DFT results

r2SCAN+rVV10 run on Tl5GaCl8 (F-43m) finished: Vzz(Ga) = 0.00 ×10²¹ V/m²
DFT-r2SCAN run on YAu6In (Pmm2) finished: Vzz(Y) = 3.56 ×10²¹ V/m², asymmetry parameter of the electric field gradient at Y = 0.34, Vzz(In) = -2.03 ×10²¹ V/m², asymmetry parameter of the electric field gradient at In = 0.40, In NQCC (absolute value) = 37.8 MHz, position of the highest-frequency peak in the indium NQR spectrum = 6.22 MHz
DFT-r2SCAN run on rhombohedral Sc3Co8Cu (R3m) finished: Vzz(Cu) = 0.11 ×10²¹ V/m², asymmetry parameter of the electric field gradient at Cu = 0.00, Cu NQCC (absolute value) = 0.602 MHz, position of the highest-frequency peak in the copper NQR spectrum = 0.301 MHz
DFT-r2SCAN run on Y8NTe4S3 (R-3m) finished: Vzz(N) = 0.02 ×10²¹ V/m², Vzz(S) = 1.45 ×10²¹ V/m², asymmetry parameter of the electric field gradient at S = 0.82, S NQCC (absolute value) = 2.43 MHz, position of the highest-frequency peak in the sulfur NQR spectrum = 1.35 MHz